DFT results

DFT-r2SCAN gives ZnIn2Se4 in P-42m a hole mass (harmonic mean over directions) of 0.342 m_e.
WC predicts that ordered Mg0.5Zn0.5O in No. 160 (under biaxial strain of -2% in the (0001) plane) (remark: doubtful) has a hole mass (harmonic mean over directions) of 0.725 m_e.
DFT-r2SCAN gives LiY2RuO6 in P21/c (remark: doubtful) a hole mass (harmonic mean over directions) of 2.282 m_e.
DFT-r2SCAN gives V4Co5Bi5 in No. 82 a hole mass (harmonic mean over directions) of 1.642 m_e.